KSr3Ir2Ta2O12 (space group P42/n) by GGA-PBEsol -> net magnetic moment 0.00 μB/formula unit
Al2H3F3 (space group P1) by r²SCAN -> total magnetization 0.00 μB per formula unit
Ruddlesden–Popper Cs2PbBr4 by r2SCAN+rVV10 -> magnetic moment 0.00 μB/formula unit
Y2FeGa3 (space group P63/mmc) by r²SCAN -> total magnetic moment 0.00 μB per formula unit
O4 Ti2 V1 (space group Imma) by r²SCAN -> net moment 1.00 μB/formula unit
Ba3SnN (space group P63/mmc) by r2SCAN+rVV10 -> magnetic moment 0.8 μB per formula unit
Rh1 Sn4 (space group I4_1/amd) by r²SCAN -> total spin moment per formula unit 0.00 μB
Ag3 Ni5 (space group Cmmm) by r²SCAN -> magnetic moment 2.95 μB per formula unit
Co2 Fe1 Mn1 Ni4 (space group Pmm2) by LDA (remark: another spin order may be lower) -> magnetic moment 10.93 μB per formula unit
Ta2CuC (space group P63/mmc) by r²SCAN -> total magnetic moment 0.00 μB/formula unit
Co1 Fe2 Pt3 (space group P2/m) by r²SCAN (remark: another spin order may be lower) -> magnetic moment 9.72 μB/formula unit
C8 Cs1 Te1 (space group C2/m) by r2SCAN+rVV10 -> magnetic moment 0.00 μB per formula unit
Ce2 Ge3 Ni1 (space group P6/mmm) by r²SCAN (remark: the magnetic order is undecided) -> total spin moment 2.06 μB/formula unit
Co2 Fe1 Mg4 (space group I4/mmm) by PBEsol+SOC (remark: another spin order may be lower) -> total magnetic moment per formula unit 3.37 μB
divanadium hydride (space group P-4m2) by r²SCAN -> magnetic moment 0.00 μB/formula unit
NaSbO3 (space group Cmcm) by r²SCAN -> total magnetic moment per formula unit 0.00 μB
europium(III) fluoride (space group P6_3/m) by r²SCAN (remark: the magnetic order is undecided) -> net moment 6.0 μB/formula unit
La1 Mo5 O8 (space group P2_1/c) by r²SCAN (remark: the magnetic order is undecided) -> net magnetic moment 0.00 μB/formula unit
bismuth oxyiodate (space group Pca2_1) by r2SCAN+rVV10 -> magnetic moment 0.00 μB/formula unit
Ge1 Mn1 Pt1 (space group P6_3/mmc) by AM05 -> net magnetic moment 3.62 μB per formula unit
Na1 O6 Ta1 W1 (space group P3) by r2SCANh -> net magnetisation per formula unit 0.00 μB
Ir1 Nb1 (space group Pmma) by r²SCAN -> total magnetic moment per formula unit 0.00 μB
Th3PaO8 (space group I4/mmm) by r²SCAN (remark: the magnetic order is undecided) -> total magnetic moment per formula unit 1.00 μB
rutile-type cobalt(II) fluoride by r²SCAN (remark: in its own antiferromagnetic order) -> magnetic moment 0.00 μB/formula unit
Cr1 F7 Mn1 (space group Imma) by r2SCAN+U (remark: the magnetic order is undecided) -> total magnetic moment 3.00 μB per formula unit
Ca3Hf2O7 (space group Ccce) by r²SCAN -> net moment per formula unit 0.00 μB
MnNb2O6 (space group Pbcn) by GGA-PBEsol (remark: in its own antiferromagnetic order) -> total spin moment 0.00 μB per formula unit
MnCo2B3 (space group Pnma) by r²SCAN -> total spin moment per formula unit 2.55 μB
Bi1 In3 Te2 (space group P-3m1) by r2SCAN+rVV10 -> magnetic moment 0.00 μB per formula unit
Zn2Cr3AlSe8 (space group R-3m) by r²SCAN (remark: other calculations of this phase find no net moment) -> magnetic moment per formula unit 9.00 μB
Mn3Ru (space group I4/mmm) by r²SCAN -> total magnetic moment 4.0 μB per formula unit
Cu2 I6 Mo1 (space group R-3) by LDA (remark: another spin order may be lower) -> net magnetic moment 2.00 μB/formula unit